{"formula": "Hf4VS6Se4", "sg": "P3m1", "xc": "rVV10", "average DOS within approximately ±0.4 eV of the Fermi level [states/eV per atom]": 0.235, "degree of spin polarisation around EF [%]": 66.84, "maximum atom-resolved spin moment [μB]": 1.236}
{"formula": "PtSc6Se5", "sg": "C2/m", "xc": "r2SCAN", "σ_abs/V for a small spherical nanoparticle in water at λ = 400–700 nm [μm²/μm³]": 22, "σ_abs/V for a small spherical nanoparticle in water at λ = 700–1350 nm [μm²/μm³]": 8.6}
{"formula": "CoPd2NiGe8", "sg": "C2", "xc": "PET-OMat-S (machine-learned potential)", "transverse sound velocity vt of the polycrystalline aggregate [km/s]": 2.091, "elastic Debye temperature θD [K]": 275.5}
{"formula": "RbCrC2O6", "sg": "R-3", "case": "neutral C interstitial, supercell size: 40 atoms", "xc": "PBEsol", "M_tot per cell [μB]": 12, "maximum atom-resolved spin moment [μB]": 2.508}
{"formula": "Sc3NiGa2Al3", "sg": "P31m", "case": "Cu substitutional on Ga, 1 out of 6", "xc": "mBEEF", "remark": "doubtful: it includes the strain energy of another functional's geometry", "energy of substitution [eV]": 0.7}
{"formula": "RhVSe4", "sg": "Cm", "xc": "r²SCAN+rVV10", "spectral reflectance R(λ) at 450 nm [%]": 45, "spectral reflectance R(λ) at 550 nm [%]": 44, "spectral reflectance R(λ) at 633 nm [%]": 44, "spectral reflectance R(λ) at 650 nm [%]": 44}
{"formula": "tetragonal AgGaS2", "xc": "HSE06", "remark": "doubtful: two programs disagree under PBEsol", "calculated electronic band gap [eV]": 2.3, "experiment": "band gap = 2.7 eV (chalcopyrite, 298 K)"}
{"formula": "Ca4MgZnO6", "sg": "C2/m", "xc": "PBEsol", "remark": "doubtful", "directional harmonic mean hole mass ⟨1/mh*⟩⁻¹ [mₑ]": 1.438}
{"formula": "Gd2Bi4O9", "sg": "Ibam", "xc": "HSE06", "calculated smallest valence-to-conduction band separation at the same k-point [eV]": 2.97}
{"formula": "Sn2Se2S", "sg": "Immm", "xc": "r²SCAN+rVV10", "atomic volume [Å^3/atom]": 26}
{"formula": "P4/nmm HfSiS(001) on F-43m ScPtSb(110)", "xc": "r²SCAN+rVV10", "remark": "this method failed a lab check: work of separation", "work of separation [J/m^2]": 0.894}
{"formula": "Cr7TiO12", "sg": "P1", "xc": "r²SCAN+U", "me* (DOS) [mₑ]": 3.3, "Nc at 300 K [cm⁻³]": 1.5e+20, "gap to the next-higher conduction band in the same spin channel [eV]": 0.10, "energy of the opposite-spin conduction band minimum above the CBM [eV]": 0.13, "effective mass of a hole (m*h) [mₑ]": 9.8, "valence band DOS mass [mₑ]": 12}